DFT results

Task: estimate the r²SCAN+U result for TbCrO4 (I41/a, tetragonal).
Answer: net moment without 4f moments 0.00 μB per formula unit

Task: estimate the DFT (r2SCAN) result for PrFeGe3 (I4mm, tetragonal).
Answer: net moment without 4f moments 1.06 μB per formula unit, magnetisation without 4f moments 0.13 T and spin polarisation at Fermi level percent without 4f moments 8

Q: What does DFT (r2SCAN) give for Dy3Co11B4 (P6/mmm, hexagonal)?
A: The net moment without 4f moments is 10.36 μB per formula unit and the magnetisation without 4f moments is 0.57 T.

Task: estimate the r²SCAN+rVV10 result for SmAm4Se5 (R-3m, rhombohedral).
Answer: net moment without 4f moments 27.80 μB per formula unit, magnetisation without 4f moments 1.22 T and spin polarisation at Fermi level percent without 4f moments 38

Q: What does DFT (r2SCAN) give for ErFe4Ge2 (P42/mnm, tetragonal)?
A: The net moment without 4f moments is 9.83 μB per formula unit, the magnetisation without 4f moments is 1.09 T and the spin polarisation at Fermi level percent without 4f moments is -33.

Q: What does DFT (r2SCAN) give for Dy2Ti3Si4 (P41212, tetragonal)?
A: The net moment without 4f moments is 1.38 μB per formula unit, the magnetisation without 4f moments is 0.10 T and the spin polarisation at Fermi level percent without 4f moments is -6.

Task: estimate the DFT (r2SCAN) result for PrCr2Al20 (Fd-3m, cubic).
Answer: net moment without 4f moments 3.25 μB per formula unit, magnetisation without 4f moments 0.10 T and spin polarisation at Fermi level percent without 4f moments 2

Task: estimate the DFT (r2SCAN) result for PrMn6Sn6 (Immm, orthorhombic).
Answer: net moment without 4f moments 2.27 μB per formula unit, magnetisation without 4f moments 0.10 T and spin polarisation at Fermi level percent without 4f moments -5